Calculations on a Si monovacancy in InSiTe (space group #166) (in the growth that favours it most) with r²SCAN+rVV10 with HSE06 band edges (remark: further charges may be stable) yield an E_f(q = -1, EF = E_VBM) of 1.54 eV and an E_f(q = -2, EF = E_VBM) of 1.92 eV. With r²SCAN+rVV10 with HSE06 band edges, we obtain for a Si monovacancy in orthorhombic SiAs2 (site 4h at 0.19 0.76 0.5, in the growth that favours it most) (remark: further charges may be stable) an E_f(q = 0, EF = E_VBM) of 2.52 eV, an E_f(q = -1, EF = E_VBM) of 2.82 eV and an E_f(q = -2, EF = E_VBM) of 3.78 eV.